Calculated properties

We ran DFT-r2SCAN on Mg8PtAg2 (space group C2/m) (remark: metallic, and in good metals electrons carry most of the heat) and found that its bulk modulus divided by modulus of rigidity is 2.08, its longitudinal wave velocity is 4.36 km/s, its shear wave velocity is 2.36 km/s, its Debye-averaged speed of sound is 2.63 km/s, its Debye temperature is 291 K and its minimum lattice contribution to the thermal conductivity is 0.70 W/m-K.